orthorhombic Mg2HfTiAg8 (Immm) by GAM => cell volume V 454.8 Å³, number of formula units Z 2
trigonal In3B5N8 (P3m1) by PBE+D3(BJ) => cell volume V 182.7 Å³, number of formula units Z 1, volume per atom 11.42 Å³
tetragonal Pb2BiAsO6 (P4/mmm) by GGA-PBE => unit cell volume 153.4 Å³, number of formula units Z 1
hexagonal Ti3Bi (P6_3/mmc) by r²SCAN => cell volume (8 atoms) 148.1 Å³
Mg3Pb4S3Se4 (R3m) by GGA-PBEsol => cell volume V (hexagonal axes, 42 atoms) 992.9 Å³
monoclinic nickel tetrafluoride (NiF4) (C2/m) by r²SCAN => volume of the unit cell (20 atoms) 226.8 Å³
tetragonal RbFe2F6 (I4_1) by r²SCAN => conventional cell volume 558.7 Å³, number of formula units Z 4, volume per atom 15.52 Å³
hexagonal TaRuGe (P-6m2) by SCAN => conventional cell volume 45.07 Å³, number of atoms in the cell 3
rhombohedral InAlO3 (R-3c) by GGA-PBEsol => volume of the unit cell (hexagonal axes) 298.7 Å³, number of atoms in the cell 30
cubic RuSn (Pm-3m) by PET-OMAD-S (machine-learned potential) => unit cell volume 32.54 Å³, number of formula units Z 1
CrSn7Ge2O20 (C2/m) by PBE+U => cell volume (Z = 2) 704.4 Å³
rhombohedral FeCoNi3 (R3m) by GGA-PBEsol => cell volume V (hexagonal axes, Z = 3) 158.1 Å³
Cs3K3P2 (R-3m) by MACE-MPA-0 (machine-learned potential) => unit cell volume (hexagonal axes) 1245 Å³, number of formula units Z 3, volume per atom 51.89 Å³
cubic dizirconium carbide by r²SCAN => unit cell volume (Z = 16) 838.1 Å³
orthorhombic Mg5Pd3 (Cmmm) by r²SCAN => conventional cell volume 269.1 Å³, number of atoms in the cell 16, volume per atom 16.82 Å³
rhombohedral cesium germanium bromide by r²SCAN+D4 => volume of the unit cell (hexagonal axes, Z = 3) 538.2 Å³
monoclinic tricobalt tetraselenide (Co3Se4) (C2/m) by r²SCAN => unit-cell volume (Z = 2) 236.3 Å³
gold (Au) by EAM (force field) => unit cell volume 67.36 Å³, number of atoms in the cell 4
rhombohedral MgZr(BO3)2 (R-3) by HSE06 => conventional cell volume (hexagonal axes, 30 atoms) 296.7 Å³
monoclinic In2Ga2STe5 (Cm) by r²SCAN => unit cell volume 659.5 Å³, number of formula units Z 2, volume per atom 32.98 Å³
trigonal Ru4Ir3 (P3m1) by PET-OMAD-S (machine-learned potential) => cell volume 190.5 Å³, number of formula units Z 2
orthorhombic Sr6Ce2O9 (Cmcm) by r²SCAN => volume of the unit cell (Z = 4) 1159 Å³
triclinic ZnCoP2O7 (P1) by SevenNet-l3i5 (machine-learned potential) => unit-cell volume 129.1 Å³, number of atoms in the cell 11
tetragonal Mg2PN3 (P4_2/mnm) by r²SCAN => cell volume (24 atoms) 273.1 Å³
Nb7Cu6 (R-3m) by GGA-PBEsol => volume of the conventional unit cell (hexagonal axes, 39 atoms) 571.8 Å³
Zr2Ir (I4/mcm) by GGA-PBEsol => unit cell volume 236.3 Å³, number of atoms in the cell 12
tetragonal Mn2Ir3Ga (P4/mmm) by r²SCAN => volume of the unit cell (Z = 1) 83.58 Å³, volume per atom 13.93 Å³
rhombohedral Cd4ZnSTe4 (R3m) by r²SCAN0 => unit cell volume (hexagonal axes) 943.7 Å³, number of formula units Z 3
monoclinic C8H22I4N2Pb (P2_1/c) by r²SCAN+rVV10 => volume of the unit cell 962.7 Å³, number of formula units Z 2, volume per atom 13.01 Å³
hexagonal Mo4InGeC2 (P-6m2) by GGA-PBEsol => conventional cell volume 109.6 Å³, number of atoms in the cell 8
orthorhombic TaWCuAl5 (Pmm2) by r²SCAN => conventional cell volume 118.9 Å³, number of formula units Z 1
tetragonal HfTi5N6 (P4/mmm) by GFN1-xTB (tight binding) => unit cell volume 111.8 Å³, number of atoms in the cell 12